Calculated properties

HfTaNi₆ (P6̄m2), point defect Al_Ni (site 1 of 2), 1 in 18 by r2SCAN -> density of states within about 0.4 eV of the Fermi energy 0.538 states/eV per atom
CuAuIn₄ (P4/mmm) by r2SCAN+D3(BJ) -> density of states within about 0.4 eV of the Fermi energy 0.297 states/eV per atom
TiBi4 (C2/c), Sc substituting for Ti, 1 in 6 by HISS -> density of states within about 0.4 eV of the Fermi energy 0.494 states/eV per atom
Ba₂Ag₃ZnAl₄ (P4̄m2), neutral point defect Zn_Al (site 3 of 3), 30-atom cell by HSE06 -> density of states within about 0.4 eV of the Fermi energy 0.443 states/eV per atom
Co₆NiSi₇ (C2/m), neutral point defect Bᵢ, 28-atom cell by LDA (remark: doubtful: the cells may differ in a second way, such as a distortion that only some of them made, so their differences needn't come from the stated change) -> density of states within about 0.4 eV of the Fermi energy 0.361 states/eV per atom, total spin magnetic moment of the cell 0.000 μ_B, largest local magnetic moment (spin contribution) 0.000 μ_B
CuCrTe2 (R-3m) by optB88-vdW -> density of states within about 0.4 eV of the Fermi energy 0.203 states/eV per atom, spin polarization ratio near the Fermi energy 66.25 %, largest local magnetic moment (spin contribution) 3.017 μ_B
VW₂MoSi₈ (Cmmm) by r2SCAN -> density of states within about 0.4 eV of the Fermi energy 0.235 states/eV per atom
Fe₂GaC (P6̄m2), -1% biaxial strain in the (10-10) plane by HSE06 -> density of states within about 0.4 eV of the Fermi energy 0.252 states/eV per atom, largest local magnetic moment (spin contribution) 1.942 μ_B
PtPbAsO₆ (P312), neutral point defect Asᵢ, 27-atom cell by HSEsol -> density of states within about 0.4 eV of the Fermi energy 0.000 states/eV per atom
ordered PtPdSi₀.₅Ge₀.₅ (P4/nmm), 2 + 2 superlattice by r2SCAN -> density of states within about 0.4 eV of the Fermi energy 0.203 states/eV per atom
Y₄CdPdAg₂ (P4/nmm), 2 + 2 superlattice by TM -> density of states within about 0.4 eV of the Fermi energy 0.779 states/eV per atom
ZrSe (P4/nmm) by HSE06 -> density of states within about 0.4 eV of the Fermi energy 0.397 states/eV per atom
Ru₂FeAl (R3̄m), point defect Au_Ru, 1 in 16 by PBEsol -> density of states within about 0.4 eV of the Fermi energy 0.745 states/eV per atom, spin polarization ratio near the Fermi energy 4.27 %, total spin magnetic moment of the cell 0.428 μ_B, largest local magnetic moment (spin contribution) 2.831 μ_B
NbW3Se7Te (P3m1), +1.5% uniaxial strain along [1-100] by HSE06+D3(BJ) -> density of states within about 0.4 eV of the Fermi energy 0.211 states/eV per atom, E_strained − E_unstrained 1.291 meV per atom, longitudinal stress in uniaxial tension (+) or compression (−) 2.058 GPa
ZnRhF₆ (P3̄) by PBEsol -> density of states within about 0.4 eV of the Fermi energy 0.645 states/eV per atom, spin polarization ratio near the Fermi energy -38.32 %, largest local magnetic moment (spin contribution) 0.548 μ_B, ΔE vs. R3̄ order 117.0 meV per atom
Fe₄CoPt₃ (C2/m), point defect Ag_Pt (next to 4 Co and 8 Fe), 1 in 12 by optB86b-vdW (remark: doubtful: the result may owe much to the strain of another method's geometry) -> density of states within about 0.4 eV of the Fermi energy 0.841 states/eV per atom, spin polarization ratio near the Fermi energy -49.65 %
Ti₂NbB₄ (Immm), point defect Zr_Nb, 1 in 5 by MS-PBEl -> density of states within about 0.4 eV of the Fermi energy 0.302 states/eV per atom
Sc₃CP (Cmcm), point defect S_C, 1 in 6 by PBEsol (remark: doubtful: the average over energy may be far from the value at the Fermi level itself, and can even change the other way) -> density of states within about 0.4 eV of the Fermi energy 0.720 states/eV per atom
TaNi (P4/mmm), neutral C interstitial, 32-atom cell by PBEsol -> density of states within about 0.4 eV of the Fermi energy 0.871 states/eV per atom
Ba₅TaN₄F₂ (Cm) by r2SCAN+rVV10+SOC -> density of states within about 0.4 eV of the Fermi energy 0.200 states/eV per atom
Zr₃TaC₂N₂ (R3̄m), neutral point defect Va_N, 32-atom cell by HSE06 -> density of states within about 0.4 eV of the Fermi energy 0.244 states/eV per atom
NiAl₂O₄ (nickel aluminate) (Fd3̄m), point defect Mg_Ni, 1 in 4 by PBEsol -> density of states within about 0.4 eV of the Fermi energy 0.341 states/eV per atom, spin polarization ratio near the Fermi energy -99.97 %, total spin magnetic moment of the cell 6 μ_B, largest local magnetic moment (spin contribution) 1.548 μ_B
ZrOsAs (P31m), neutral point defect Va_As (next to 3 Os and 6 Zr), 27-atom cell by PBEsol -> density of states within about 0.4 eV of the Fermi energy 0.448 states/eV per atom
Nb3Cr8Zn (P3m1) by r2SCAN -> density of states within about 0.4 eV of the Fermi energy 0.846 states/eV per atom
CrRu2MgZn (Pmmn), +2.25% biaxial strain in the (100) plane, other dimensions held by r2SCAN -> density of states within about 0.4 eV of the Fermi energy 0.695 states/eV per atom, average in-plane stress (σxx + σyy)/2 (tensile > 0) 5.799 GPa
MnIrCoAl (F4̄3m), neutral point defect Va_Al, 32-atom cell by r2SCAN -> density of states within about 0.4 eV of the Fermi energy 0.737 states/eV per atom, spin polarization ratio near the Fermi energy -0.77 %, total spin magnetic moment of the cell 39.47 μ_B, largest local magnetic moment (spin contribution) 3.569 μ_B
HfZr₆In (Amm2), +1.6% uniaxial strain along [001] by HSE12s -> density of states within about 0.4 eV of the Fermi energy 1.007 states/eV per atom
Au2AgIn2 (Pmmn) by HISS -> density of states within about 0.4 eV of the Fermi energy 0.290 states/eV per atom
HfVTa₄Nb₄ (P1̄) by HSE06 -> density of states within about 0.4 eV of the Fermi energy 1.032 states/eV per atom, frequency of the highest optical mode at Γ in the computed cell 205.2 cm-1, VTa₂Nb₂–HfTa₂Nb₂ mixing energy (C2/m endmembers as reference) 3.058 meV per atom
Ca₄Pd₂Au (R3̄m), neutral point defect Au_Pd, 28-atom cell by r2SCAN+SOC -> density of states within about 0.4 eV of the Fermi energy 0.499 states/eV per atom
Cd₃Pt₂Au (P4/mmm) by rev-vdW-DF2 -> density of states within about 0.4 eV of the Fermi energy 0.282 states/eV per atom
NbRhPtZn (I4̄m2), neutral point defect Hᵢ, 32-atom cell by PBEsol -> density of states within about 0.4 eV of the Fermi energy 0.493 states/eV per atom